Ge0.938Zn0.062Se in Pnma, random alloy by DFT-HSE06 → gaps to the conduction edge at other points (near k = (0, 0.38, 0)) 1.54 eV, gaps to the conduction edge at other points (near k = (0, 0.31, 0.23)) 1.67 eV
Sc0.125Y0.875VO4 in I4_1/amd, No. 141, random solid solution by DFT-HSE06 → gaps to the conduction edge at other points (near k = (0, 0, 0.19)) 4.58 eV
Sr0.5Ca0.5WO4 in I4_1/a, No. 88, random solid solution by DFT-HSE06 → gaps to the conduction edge at other points (near k = (0.36, 0.54, 0)) 6.13 eV